Simulation summary

## interstitial Cl at the NiGe(001)/Ge(001) interface, 1.03×10¹⁴ cm⁻²
DFT-r2SCAN results
remark: another sort of site lies lower; the Fermi level reaches a band edge; an idealized interface; this method failed its lab check
shift of the electron barrier (doped less clean): 0.01 eV